formula & space group & functional & result \\
\hline
Heusler MnCo$_{2}$Sb & Fm$\bar{3}$m, no. 225 & r2SCAN+DMFT at 600 K with a fixed double counting & spectral weight on magnetic ions normalised to the total at the poorer edge of the DMFT energy gap, assigned 0 if there is no gap or a broad band sets it 0.00 % \\
GaZnAu$_{2}$La & I$\bar{4}$m2, no. 119 & r²SCAN & cell length a 4.351 Å; c lattice constant 11.10 Å; ρ 10.56 g cm⁻³; mean NN distance 2.745 Å; shortest nearest-neighbor distance 2.590 Å \\